{"compound": "RaAg₂Cl₆", "space_group": "No. 71", "method": "vdW-DF-cx", "cell volume V [Å³]": 476.5, "number of atoms in the cell": 18}
{"compound": "VPd", "space_group": "No. 129", "method": "MEAM (force field)", "remark": "doubtful: it relaxed to a cell whose proportions differ from the given one's by over 8%", "cell volume V (4 atoms) [Å³]": 57.41}
{"compound": "AgAlTi2O6", "space_group": "P4/mmm", "method": "SevenNet-0 (machine-learned potential)", "cell volume V (Z = 1) [Å³]": 112.3}
{"compound": "V₂Al₂Zn", "space_group": "No. 2", "method": "PET-OMat-S (machine-learned potential)", "cell volume V [Å³]": 72.56, "number of atoms in the cell": 5}
{"compound": "Li3Cu2TaO6", "space_group": "C2/c", "method": "r2SCAN", "cell volume V (48 atoms) [Å³]": 457.0}
{"compound": "Cu₂MnHfS₄", "space_group": "No. 121", "method": "PET-OMat-S (machine-learned potential)", "cell volume V (Z = 2) [Å³]": 325.3}
{"compound": "Ag₅InSnSb", "space_group": "No. 25", "method": "PET-OMAD-S (machine-learned potential)", "cell volume V (Z = 1) [Å³]": 156.1}
{"compound": "CsMnO₂", "space_group": "No. 61", "method": "r2SCAN+U", "cell volume V (Z = 16) [Å³]": 1217, "volume per atom [Å³]": 19.02}
{"compound": "Zn₃Hg₂Se₂Te₃", "space_group": "No. 44", "method": "PBEsol", "cell volume V [Å³]": 557.6, "number of formula units Z": 2, "volume per atom [Å³]": 27.88}
{"compound": "NbVCo₂Sb₂", "space_group": "No. 115", "method": "optB86b-vdW", "cell volume V (6 atoms) [Å³]": 102.3}
{"compound": "niobium phosphide", "space_group": "No. 187", "method": "LDA", "cell volume V [Å³]": 30.69, "number of formula units Z": 1}
{"compound": "CuIrO₂", "space_group": "No. 2", "method": "r2SCAN", "cell volume V [Å³]": 872.8, "number of formula units Z": 20, "volume per atom [Å³]": 10.91}